* Tl3Y3TiS8 (R-3m): r²SCAN+rVV10 E_hull 40 meV per atom, atomization energy per atom 4.96 eV per atom, calculated density 5.04 g cm⁻³, DFT+SOC formation energy -1.621 eV per atom
* AtLaNa2O6 (R-3): r2SCAN E_hull 50 meV per atom, calculated density 5.54 g cm⁻³, DFT+SOC formation energy -1.578 eV per atom
* Cl2Mg2S (P-3m1): r²SCAN+rVV10 E_hull 3 meV per atom, atomization energy per atom 3.88 eV per atom, calculated density 2.48 g cm⁻³
* Ag4O5Te (C2/c): r2SCAN E_hull 10 meV per atom, atomization energy per atom 3.34 eV per atom, calculated density 7.75 g cm⁻³, DFT+SOC formation energy -0.531 eV per atom
* ZnSiAsP (Cc): r2SCAN E_hull 4 meV per atom, atomization energy per atom 3.44 eV per atom, calculated density 4.11 g cm⁻³
* Rb3La2InS6 (C2/m): r²SCAN+rVV10 E_hull 63 meV per atom, atomization energy per atom 4.46 eV per atom, calculated density 4.06 g cm⁻³
* In3K3O8Os (R-3m): r2SCAN E_hull 56 meV per atom, atomization energy per atom 4.36 eV per atom, calculated density 5.72 g cm⁻³, DFT+SOC formation energy -1.651 eV per atom
* AgBSe2 (P2_1): r2SCAN E_hull 87 meV per atom, atomization energy per atom 3.62 eV per atom, calculated density 5.07 g cm⁻³
* CuEu2Ge4O12 (P-1): r2SCAN E_hull 34 meV per atom, atomization energy per atom 5.12 eV per atom, calculated density 5.47 g cm⁻³
* SrLaO2(O2) (Cm): r2SCAN E_hull 90 meV per atom, atomization energy per atom 5.38 eV per atom, calculated density 4.85 g cm⁻³
* K2NpS6Sc2 (C2/m): r²SCAN+rVV10 E_hull 3 meV per atom, atomization energy per atom 5.06 eV per atom, calculated density 3.52 g cm⁻³, DFT+SOC formation energy -1.997 eV per atom
* Br4Cs2Hg (P2_1/c): r²SCAN+rVV10 E_hull 3 meV per atom, atomization energy per atom 2.61 eV per atom, calculated density 4.76 g cm⁻³, DFT+SOC formation energy -1.436 eV per atom
* Bi2EuIO4 (P4/mmm): r2SCAN E_hull 0.0 meV per atom, atomization energy per atom 4.30 eV per atom, calculated density 8.37 g cm⁻³, DFT+SOC formation energy -1.777 eV per atom
* CsSrUBr6 (P-31c): r²SCAN+U E_hull 31 meV per atom, calculated density 3.79 g cm⁻³
* C8H6N2O (P2_1/c): r²SCAN+rVV10 E_hull 232 meV per atom, atomization energy per atom 5.27 eV per atom, calculated density 1.53 g cm⁻³
* H4NaO8PS (P2_1): r²SCAN+rVV10 E_hull 0.0 meV per atom, atomization energy per atom 4.31 eV per atom, calculated density 2.36 g cm⁻³
* BBaF10Ta (P2/c): r2SCAN E_hull 0.0 meV per atom, atomization energy per atom 5.55 eV per atom, calculated density 4.12 g cm⁻³, DFT+SOC formation energy -3.625 eV per atom
* CuRbSe2TeZr (Cmcm): r²SCAN+rVV10 E_hull 18 meV per atom, atomization energy per atom 4.33 eV per atom, calculated density 5.28 g cm⁻³, DFT+SOC formation energy -1.181 eV per atom
* CdF2O6S2 (P-3): r²SCAN+rVV10 E_hull 0.0 meV per atom, atomization energy per atom 4.05 eV per atom, calculated density 3.29 g cm⁻³
* Tl2In2CrCl6 (C2/m): r²SCAN+U+rVV10 E_hull 73 meV per atom, calculated density 4.51 g cm⁻³, DFT+SOC formation energy -1.044 eV per atom
* Cu2MnGeTe2S2 (Fmm2): r2SCAN E_hull 84 meV per atom, atomization energy per atom 3.54 eV per atom, calculated density 5.18 g cm⁻³, DFT+SOC formation energy -0.363 eV per atom
* chalcopyrite CuGaSe2 (I-42d): r2SCAN E_hull 0.0 meV per atom, atomization energy per atom 3.52 eV per atom, calculated density 5.54 g cm⁻³; vs measured: cohesive energy = 3.456 eV per atom (mass spectrometry), density = 5.56 g/cm³ (chalcopyrite)
* Ag2InO4Sc (P-3m1): r2SCAN E_hull 3 meV per atom, atomization energy per atom 4.81 eV per atom, calculated density 6.40 g cm⁻³
* CLi3MgO7P (P2_1): r2SCAN E_hull 52 meV per atom, atomization energy per atom 5.26 eV per atom, calculated density 2.54 g cm⁻³